Calculations on an orthorhombic TiIrO4(100) slab (No. 65) (9.6 Å thick) with MACE-MPA-0 (machine-learned potential) yield an E_surf of 1.06 J/m^2.